Computed values

cubic PbF<sub>2</sub> (lead fluoride) (#225) by HSEsol → unit-cell volume 202.9 Å³, number of atoms in the cell 12, volume per atom 16.91 Å³
enargite-type copper thiophosphate by DFT (r2SCAN) → unit-cell volume (Z = 2) 274.2 Å³
cubic CrNi (#221) by DFT (r2SCAN) → unit-cell volume (Z = 1) 24.62 Å³
tetragonal Ru<sub>8</sub>Ta (#139) by GFN1-xTB (tight binding) → unit-cell volume (18 atoms) 252.8 Å³, volume per atom 14.04 Å³
trigonal Hg<sub>2</sub>LiNaTe<sub>2</sub> (#164) by DFT (PBE) → unit-cell volume (6 atoms) 169.3 Å³
CuGa2AsS2 (I-4m2) by hybrid DFT (HSE06) → unit-cell volume (Z = 2) 243.3 Å³
YF3 (P63cm) by DFT (r2SCAN) → unit-cell volume (Z = 6) 275.3 Å³
cubic NpSn<sub>3</sub> (#221) by DFT (r2SCAN) → unit-cell volume 102.6 Å³, number of formula units Z 1
tetragonal BaFLaS<sub>2</sub> (#129) by r2SCAN+SOC → unit-cell volume 261.6 Å³, number of atoms in the cell 10
orthorhombic CuGeLaZn<sub>2</sub> (#42) by hybrid DFT (HSE06) → unit-cell volume 383.2 Å³, number of atoms in the cell 20, volume per atom 19.16 Å³
orthorhombic Al<sub>2</sub>N<sub>5</sub>Sc<sub>2</sub>Y (#44) by DFT-LDA → unit-cell volume (Z = 2) 211.6 Å³, volume per atom 10.58 Å³
tetragonal BaCrS<sub>2</sub> (#129) by DFT (r2SCAN) → unit-cell volume (8 atoms) 194.8 Å³
tetragonal BaAl<sub>2</sub>S<sub>4</sub> (barium thioaluminate) (#97) by PBEsol+SOC → unit-cell volume 345.8 Å³, number of atoms in the cell 14, volume per atom 24.70 Å³
triclinic CuGe<sub>7</sub>O<sub>48</sub>V<sub>16</sub> (#2) by r2SCAN+U → unit-cell volume (Z = 1) 748.1 Å³, volume per atom 10.39 Å³
cubic GeTe (Fm-3m) by rev-vdW-DF2 → unit-cell volume (8 atoms) 214.1 Å³
BaLaNO (Pca21) by hybrid DFT (HSE06) → unit-cell volume (16 atoms) 377.1 Å³, volume per atom 23.57 Å³
tetragonal Ir<sub>4</sub>Sn<sub>3</sub>Sr<sub>2</sub>Zn (#115) by DFT (r2SCAN) → unit-cell volume 214.1 Å³, number of atoms in the cell 10
tetragonal Al<sub>3</sub>GaNi<sub>4</sub> (#123) by PET-OMat-S (machine-learned potential) → unit-cell volume (8 atoms) 96.67 Å³, volume per atom 12.08 Å³
tetragonal AgAlMg<sub>4</sub> (#97) by hybrid DFT (HSE06) → unit-cell volume (12 atoms) 251.3 Å³
monoclinic Ba<sub>2</sub>O<sub>6</sub>Ru (#8) by DFT (r2SCAN) → unit-cell volume (Z = 8) 1087 Å³
monoclinic CoFeP<sub>2</sub> (#14) by DFT (r2SCAN) → unit-cell volume (16 atoms) 178.7 Å³, volume per atom 11.17 Å³
orthorhombic N<sub>2</sub>ScTi<sub>2</sub> (#71) by DFT (r2SCAN) → unit-cell volume 123.3 Å³, number of formula units Z 2
orthorhombic BaCaP<sub>2</sub>Zn (#36) by DFT (PBEsol) → unit-cell volume (20 atoms) 479.2 Å³
orthorhombic LuTaYZr (#25) by SevenNet-l3i5 (machine-learned potential) → unit-cell volume 99.25 Å³, number of formula units Z 1, volume per atom 24.81 Å³
orthorhombic As<sub>2</sub>CrV (#26) by MACE-MPA-0 (machine-learned potential) → unit-cell volume 121.1 Å³, number of atoms in the cell 8
hexagonal AgBiSr (#186) by DFT (PBEsol) → unit-cell volume 168.9 Å³, number of formula units Z 2
ZrNiSi4 (R-3m) by DFT (r2SCAN) → unit-cell volume (hexagonal axes, 18 atoms) 280.9 Å³
tetragonal MoN<sub>5</sub>NbTi<sub>3</sub> (#107) by LAK → unit-cell volume (Z = 2) 204.0 Å³, volume per atom 10.20 Å³
Cs2HgCl4 (Pnma) by revPBE+D3 → unit-cell volume (Z = 4) 1049 Å³
tetragonal Fe<sub>13</sub>Mn<sub>3</sub> (#123) by DFT (PBE) → unit-cell volume (Z = 1) 180.0 Å³, volume per atom 11.25 Å³
monoclinic Mg<sub>3</sub>Te<sub>4</sub>Zn (#8) by hybrid DFT (HSE06) → unit-cell volume (16 atoms) 521.1 Å³
SrAlO3 (Pm-3m) by hybrid DFT (HSE06) → unit-cell volume (5 atoms) 54.56 Å³, volume per atom 10.91 Å³